First-principles data

With mBEEF, we obtain for ZnCdS2 (P-4m2) a conventional cell volume of 89.97 Å³ and a number of formula units Z of 1.
Calculations on willemite-II Si$_3$N$_4$ with PET-OMAD-S+D3(BJ) (machine-learned potential) yield a conventional cell volume of 265.5 Å³, a number of atoms in the cell of 28 and a volume per atom of 9.482 Å³.
With revPBE, we obtain for Al$_2$Nb (Fm$\bar{3}$m) a conventional cell volume (12 atoms) of 248.0 Å³ and a volume per atom of 20.66 Å³.
Calculations on Sn$_2$Li$_4$S$_5$O (Cm) with HSE yield a conventional cell volume of 477.8 Å³ and a number of formula units Z of 2.